| Compound | Space group | Functional | Magnetic moment [μB per formula unit] |
|---|---|---|---|
| Ag2Nb2VO7F3 | P21 | DFT-r2SCAN | 0.00 |
| NaLiGeO3 | C2 | DFT-r2SCAN | 0.00 |
| RuIrSe4 | P21/c | r2SCAN+rVV10 | 0.00 |
| monoclinic AlNi₈Zr₇As₈ | Pm, No. 6 | DFT-r2SCAN | 0.00 |